We ran HSE06 on the C–Zr complex (C_Si–Zr_Si) in alpha-quartz silica (P3_221) and found that its magnetic moment (q = +1) is 1 μ_B, its magnetic moment (q = 0) is 0 μ_B and its magnetic moment (q = -1) is 1 μ_B.
We ran HSE06 on the Si–Si complex (Si_Zr–Si_Zr) in monoclinic zirconia (remark: a level of Si_Zr–Si_Zr may be missing) and found that its magnetic moment (q = +1) is 1 μ_B and its magnetic moment (q = 0) is 0 μ_B.
When the Ti–Zr complex (Ti_Hf–Zr_Hf) in m-hafnium oxide is calculated with HSE06, the magnetic moment (q = +1) is 1 μ_B, the magnetic moment (q = 0) is 0 μ_B, the magnetic moment (q = -1) is 1 μ_B and the magnetic moment (q = -2) is 2 μ_B.
When the F–Mg complex (F_O–Mg_Ga) in β-gallium oxide is calculated with HSE06, the magnetic moment (q = +1) is 1 μ_B and the magnetic moment (q = 0) is 0 μ_B.